DFT (r2SCAN) gives hexagonal intermetallic La6PdAl2 [P-62m, No. 189] an occupation n_5d per La atom of 2.3, a La 5d-band center vs. EF (occupied states) of -1.22 eV, an occupation n_4f per La atom of 0.1, a La 4f-band center vs. EF (occupied states) of -0.99 eV, an occupation n_4d per Pd atom of 9.1 and a Pd 4d-band center vs. EF (occupied states) of -3.57 eV.
r2SCAN+rVV10 gives monoclinic Ca(NH2SO3)2·4H2O [C2/c, No. 15] a modulus of rigidity (G) of 14.5 GPa, a Young's modulus of 38.0 GPa, a Poisson's ratio of 0.31, a mass density of 2.08 g/cm^3, a bulk modulus B of 30.4 GPa and an AU of 0.79.
r2SCAN with spin–orbit coupling gives tetragonal TlSe [I4/mcm] (remark: The undoped crystal's own electrons and holes change the coefficient by 10 μV/K or more up to 10¹⁸ per cm³ at 300 K, up to 10¹⁹ at 600 K and up to 10²⁰ at 900 K, and the second set's often at heavier doping and lower temperature too. Those values, of which some even have their sign reversed, hang on the gap, and on giving electrons and holes the same relaxation time. r2SCAN usually makes a gap too narrow. HSE06 gives these bands a gap of 0.44 eV) an intrinsic S at 300 K of -142 uV/K, an intrinsic S at 600 K of -113 uV/K and an intrinsic S at 900 K of -107 uV/K.
r2SCAN shifted to the HSE06 gap gives orthorhombic H3Li4MgN3 [Imm2, No. 44] a refractive index along the a axis at 589 nm of 1.90, an index of refraction along b at a wavelength of 589 nm of 1.88 and an index of refraction for c-polarized light (589 nm) of 1.80.
r2SCAN+rVV10 predicts that R-3m B6O(0001) on P2/c InNbO4(010) has a work of separation W_sep of 3.33 J/m^2, a minimum atom–atom distance between film and substrate of 1.41 Å and an interface dipole Δ of 1.15 eV.
DFT (r2SCAN) predicts that tetragonal BeCaCdF4O4Se [I-4m2, No. 119] has a net magnetization of 0.00 Bohr magnetons per atom.
r2SCAN+rVV10 shifted to the HSE06 gap gives ScCl3·6H2O [P21/c] a long-wavelength index of refraction of 1.58, an optical dielectric constant of 2.51, a refractive index at a wavelength of 589 nm of 1.60, a Δn (long-wavelength limit) of 0.095, a Δn at 589 nm of 0.105 and an Abbe number Vd of 49.
r2SCAN+rVV10 predicts that P63/mmc La(0001) on Pm-3m TlCl(110) has a minimum atom–atom distance between film and substrate of 2.80 Å.
DFT (r2SCAN) predicts that Ag2Au3Al2 [C2/m] has a mean imaginary dielectric constant ε₂ due to interband transitions at wavelengths of 800 to 2500 nm of 34.
DFT (r2SCAN) gives tetragonal intermetallic Sc2Mg2Pd [I4/mmm, No. 139] a width of the energy range where the principal components of Re ε differ in sign of 0.00 eV and a mean imaginary dielectric constant ε₂ due to interband transitions at wavelengths of 800 to 2500 nm of 34.
r2SCAN+rVV10 predicts that cubic NaAu3TiSe4 (sodium gold titanium selenide) [P-43m, No. 215] has an electron effective mass for density of states calculations of 0.18 mₑ, an effective density of states for electrons at T = 300 K of 2e+18 per cm³, a gap to the next-higher conduction band of 1.20 eV, a mh* of 0.56 mₑ, a density-of-states mass md* for holes of 1.2 mₑ and a Nv at 300 K of 3.3e+19 per cm³.
DFT (r2SCAN) gives amorphous Ca70Ti20La10 (remark: a learned potential made the glass; the alloy has partly unmixed; some cells are partly ordered) a harmonic phonon specific heat at 100 K of 0.374 J g⁻¹ K⁻¹, a harmonic phonon specific heat at 150 K of 0.428 J g⁻¹ K⁻¹, a harmonic phonon specific heat at 200 K of 0.450 J g⁻¹ K⁻¹, a harmonic phonon specific heat at 250 K of 0.462 J g⁻¹ K⁻¹, a harmonic phonon specific heat at 300 K of 0.468 J g⁻¹ K⁻¹ and a harmonic phonon specific heat at 400 K of 0.475 J g⁻¹ K⁻¹.
DFT (r2SCAN) gives hexagonal Zr10Sn3Sb3 (zirconium tin antimonide) [P-62m, No. 189] a bare conduction-electron plasma energy Ep of 2.47 eV, an unscreened plasma energy (minimum over polarisation directions) of 1.57 eV, a lowest-energy plasmon of 16.80 eV, a total solar absorptance of an opaque surface of 47 %, a daylight transmission at 10 nm thickness of 26 % and a width of the energy range where the principal components of Re ε differ in sign of 0.00 eV.
r2SCAN+U gives hexagonal Fe2H3O9P3 [P63/m, No. 176] a Vzz at the P nucleus of -2.62 ×10²¹ V/m² and an asymmetry parameter of the electric field gradient at P of 0.29.
r2SCAN with spin–orbit coupling gives electrons in RhSeF [P3m1] (remark: The undoped crystal's own electrons and holes change the coefficient by 10 μV/K or more up to 10¹⁸ per cm³ at 900 K, and the second set's often at heavier doping and lower temperature too. Those values hang on the gap, and on giving electrons and holes the same relaxation time. r2SCAN usually makes a gap too narrow. HSE06 gives these bands a gap of 1.67 eV) a 900 K Seebeck coefficient when doped to 1e+18 carriers per cubic centimeter of -563 uV/K, a 900 K Seebeck coefficient when doped to 1e+19 carriers per cubic centimeter of -547 uV/K, a 900 K Seebeck coefficient when doped to 1e+20 carriers per cubic centimeter of -356 uV/K and a 900 K Seebeck coefficient when doped to 1e+21 carriers per cubic centimeter of -190 uV/K.
DFT (r2SCAN) gives tetragonal intermetallic MgTi2 [I4/mmm, No. 139] (without spin polarization) a computed bandgap energy of 0.00 eV.
DFT (r2SCAN) predicts that YNiGa [Pnma] has a λ of 0.51, a proportion of the total e-ph coupling strength λ carried by the three lowest-lying branches of 32 %, a Tc of 0.92 K, an anisotropic Tc of 0.97 K, a Tc (McMillan) of 1.1 K and a critical temperature Tc estimated with the Allen–Dynes equation of 1.1 K.
DFT (r2SCAN) predicts that orthorhombic HfFeSi2 (hafnium iron silicide) [Immm, No. 71] has a net magnetization of 0.00 Bohr magnetons per atom.
HSE06+D3 gives rhombohedral MgBr2 (magnesium bromide) [R-3m, No. 166] a mass density of 3.716 g/cm^3, an average nearest-neighbor distance ⟨dNN⟩ of 2.668 Å, a length of lattice vector a of 3.833 Å, a lattice parameter c of 19.39 Å and an average nearest-neighbor distance at the 3-coordinate Br site of 2.668 Å. Experiment gives MgBr2 (trigonal, P-3m1) a density of 3.72 g/cm³.
DFT (r2SCAN) predicts that cubic As3B4P [P-43m, No. 215] has a CBM effective mass of 0.30 mₑ.
DFT (r2SCAN) gives Y7Pt3 [P63mc] (remark: metallic, and in good metals electrons carry most of the heat) a bulk modulus divided by modulus of rigidity of 3.31, a longitudinal sound velocity of 3.45 km/s, a shear sound velocity of 1.60 km/s, a Debye sound velocity vD of 1.81 km/s, a θD of 179 K and a glass limit of κ_lat of 0.41 W/(m·K).
DFT (r2SCAN) gives β-Ta2H [C222] an absorptive part of the interband relative permittivity at 0.5 eV of 31, an absorptive part of the interband relative permittivity at 0.75 eV of 19, an absorptive part of the interband relative permittivity at 1 eV of 16, an absorptive part of the interband relative permittivity at 1.25 eV of 18, an absorptive part of the interband relative permittivity at 1.5 eV of 17 and an absorptive part of the interband relative permittivity at 2 eV of 19.
DFT (r2SCAN) gives monoclinic CsN2O6 [C2/c, No. 15] (remark: the magnetic order is undecided) a maximum local moment m_max of 0.12 Bohr magnetons and a net magnetization of 0.08 T.
DFT (r2SCAN) predicts that monoclinic BaGe3K4O9 [C2, No. 5] has a C11 of 81.8 GPa, a C12 of 33.1 GPa, a C13 of 36.7 GPa, a C22 of 91.0 GPa, a C23 of 31.0 GPa and a C33 of 77.7 GPa.
r2SCAN+rVV10 gives Ba2Sr3Sb4 [P21/c] a bulk modulus of 35 GPa.
r2SCAN+rVV10 gives monoclinic Sb2Se3TeY6 [C2/m, No. 12] a C11 of 174 GPa, a C12 of 23.4 GPa, a C13 of 29.3 GPa, a C22 of 129 GPa, a C23 of 71.7 GPa and a C33 of 125 GPa.
DFT (LDA) predicts that tetragonal GaO2TeY [P4mm, No. 99] has an average DOS within approximately ±0.2 eV of the Fermi level of 0.137 states/eV per atom.
r2SCAN+rVV10 predicts that rhombohedral intermetallic Ba3IrPt [R-3m, No. 166] (remark: metallic, and in good metals electrons carry most of the heat) has a bulk modulus divided by modulus of rigidity of 3.41, a longitudinal sound velocity of 2.12 km/s, a shear sound velocity of 0.97 km/s, a Debye sound velocity vD of 1.09 km/s, a θD of 95 K and a glass limit of κ_lat of 0.19 W/(m·K).
r2SCAN+U gives triclinic Mo2O12P3 [P-1, No. 2] an occupation n_4d per Mo atom of 3.6, a band center ε_4d − E_VBM of occupied Mo states of -4.42 eV, an occupation n_3p per P atom of 1.0, a band center ε_3p − E_VBM of occupied P states of -6.28 eV, an occupation n_2p per O atom of 5.0 and a band center ε_2p − E_VBM of occupied O states of -4.09 eV.
r2SCAN+rVV10 gives sulvanite Cu3NbS4 a net magnetization of 0.00 Bohr magnetons per atom.
DFT (r2SCAN) predicts that tetragonal intermetallic Ti2CoGa [P4/mmm, No. 123] (remark: metallic, and in good metals electrons carry most of the heat) has a bulk modulus divided by modulus of rigidity of 2.07, a longitudinal sound velocity of 6.08 km/s, a shear sound velocity of 3.30 km/s, a Debye sound velocity vD of 3.68 km/s, a θD of 449 K and a glass limit of κ_lat of 1.2 W/(m·K).
r2SCAN+rVV10 gives monoclinic K2Se4Te [C2/m, No. 12] a Vzz at the Se nucleus of 48.6 ×10²¹ V/m² and an asymmetry parameter of the electric field gradient at Se of 0.76.